{"compound": "tetragonal Zn2AgMg3", "space_group": "P4/mmm", "method": "r2SCAN", "optical reflectivity R at 450 nm [%]": 88, "optical reflectivity R at 550 nm [%]": 83, "optical reflectivity R at 633 nm [%]": 86, "optical reflectivity R at 650 nm [%]": 86}
{"compound": "monoclinic Ag2BaGeSe2S2", "space_group": "C2", "method": "r2SCAN + spin-orbit coupling", "remark": "The undoped crystal's own electrons and holes change the coefficient by 10 μV/K or more up to 10¹⁸ per cm³ at 900 K, and the second set's often at heavier doping and lower temperature too. Those values hang on the gap, and on giving electrons and holes the same relaxation time. r2SCAN usually makes a gap too narrow. HSE06 gives these bands a gap of 1.29 eV", "intrinsic S(600 K) along the σ_max axis [μV/K]": -36, "intrinsic S(900 K) along the σ_max axis [μV/K]": -24, "thermopower S at 600 K (undoped, direction of second-highest electrical conductivity) [μV/K]": 29, "thermopower S at 900 K (undoped, direction of second-highest electrical conductivity) [μV/K]": 28, "undoped Seebeck coefficient along the third-best conducting direction at 600 K [μV/K]": -242, "undoped Seebeck coefficient along the third-best conducting direction at 900 K [μV/K]": -169}
{"compound": "MgMnF6", "space_group": "R-3", "method": "r2SCAN+U", "Curie temperature [K]": 1.9, "magnetic transition temperature (MFA) [K]": 2.4, "paramagnetic Curie–Weiss temperature [K]": 2.4, "width of the magnon spectrum [meV]": 0.62, "spin wave stiffness parameter D_sw [meV Å²]": 1.8, "A_exch [pJ/m]": 0.02}
{"compound": "triclinic C5H9CdClN2S3", "space_group": "P-1", "method": "r2SCAN+rVV10 shifted to the HSE06 gap", "direct-transition absorption onset at α = 1 × 10⁴ cm⁻¹ [eV]": 5.05, "calculated excess of the optical onset over the energy gap [eV]": 0.15, "direct-transition absorption onset at α = 10 × 10⁴ cm⁻¹ [eV]": 5.25, "direct optical absorption coefficient α at λ = 589 nm [per μm]": 0.00, "ideal PCE at 0.5 μm absorber thickness (direct transitions only) [%]": 0.0}
{"compound": "tetragonal PtNiBa2N", "space_group": "P4/mmm", "method": "r2SCAN", "Ba 5p electron count per atom (filled states)": 6.0, "centre of gravity of the occupied Ba 5p states with respect to the Fermi energy [eV]": -13.33, "Ni 3d electron count per atom (filled states)": 8.6, "centre of gravity of the occupied Ni 3d states with respect to the Fermi energy [eV]": -2.17, "Pt 5d electron count per atom (filled states)": 9.5, "centre of gravity of the occupied Pt 5d states with respect to the Fermi energy [eV]": -2.04}
{"compound": "rhombohedral Al3Sc4N7", "space_group": "R3m", "method": "r2SCAN", "static dielectric constant κ": 34}
{"compound": "rhombohedral dichromium trisulfide", "system": "(11-26) face, terminated by 3 S, with Cr beneath, from the bulk band edges", "method": "r2SCAN", "surface ionization potential [eV]": 5.9}
{"compound": "tetragonal Ga7CuAs6Te2", "space_group": "P-4m2", "method": "r2SCAN", "magnetization M [μB per atom]": 0.0}
{"compound": "rhombohedral AgCrS2 (silver chromium disulfide)", "space_group": "R3m", "method": "r2SCAN and PBEsol+U", "centre of the most intense infrared absorption band [cm⁻¹]": 316, "IR intensity of the most intense mode [km/mol]": 700, "sum of IR intensities [km/mol]": 1004, "ω_LO,max [cm⁻¹]": 390}
{"compound": "gamma-Zn8Au5", "method": "r2SCAN", "E_form [eV/atom]": -0.2}
{"compound": "triclinic Ta2LaO5N", "space_group": "P1", "method": "r2SCAN", "E_form [eV/atom]": -3.0}
{"compound": "monoclinic ordered Rb1.5K0.5ThSe3", "space_group": "C2/m", "method": "r2SCAN+rVV10", "energy above the convex hull [meV per atom]": 30, "cohesive energy of the solid [eV/atom]": 4.50, "ρ [g/cm3]": 5.04, "SOC-corrected formation energy [eV/atom]": -1.804}